Calculations on the (010) SnTa5 surface (Cmmm) (6.8 Å thick) with DFT-HSE06 (remark: doubtful: it includes the strain energy of another functional's geometry) yield a specific surface energy of 3.33 J/m².

Calculations on the (100) AuCu3-type In3Sc surface (Pm-3m) with r2SCAN+rVV10 yield a specific surface energy of 0.98 J/m².

Calculations on the (102) stannite ZnCu2SiS4 surface (I-42m) with DFT-r2SCAN yield a specific surface energy of 0.60 J/m².

Calculations on the (211) CoFe4SiB2 surface (I4/mcm) with DFT-r2SCAN yield a specific surface energy of 2.35 J/m².

Calculations on the (010) C49 TiGe2 surface (top layer Ge, then Ti) with DFT-r2SCAN yield a specific surface energy of 1.25 J/m².

With HSE12s, we obtain for the (110) CuAu2Sc3 surface (P4/mmm) (4.7 Å thick) (remark: doubtful: it includes the strain energy of another functional's geometry) a specific surface energy of 1.26 J/m².

With DFT-r2SCAN, we obtain for the (10-11) Fe2Ge surface (P-62m) a specific surface energy of 1.23 J/m².

Calculations on the (40-1) surface of Sn5Se6 (C2/m) with r2SCAN+rVV10 yield a specific surface energy of 0.27 J/m².

Calculations on the (112) surface of AgAlI4 (I-4) with DFT-r2SCAN yield a specific surface energy of 0.09 J/m².

Calculations on the (10-10) V2Nb surface (P6_3/mmc) (13.1 Å thick) with r2SCAN+SOC (remark: doubtful: it includes the strain energy of another functional's geometry) yield a specific surface energy of 2.73 J/m².

With DFT-r2SCAN, we obtain for the (001) InMg2CuSe4 surface (Cm) a specific surface energy of 0.43 J/m².

Calculations on the (213) CdYCaNaF8 surface (I-4m2) with DFT-r2SCAN yield a specific surface energy of 0.64 J/m².